Crystal, Space group, Theory, Remark, Result
Zn3Al3Ga2, #166, BEEF-vdW, doubtful, elastic modulus C11 55.21 GPa; elastic modulus C13 69.65 GPa; elastic modulus C33 77.35 GPa; elastic modulus C44 10.62 GPa
La2Co2ZnCd, #164, MACE-MPA-0 (machine-learned potential), -, elastic modulus C11 60.32 GPa; elastic modulus C12 101.4 GPa; elastic modulus C13 48.28 GPa; elastic modulus C33 71.31 GPa; elastic modulus C44 20.42 GPa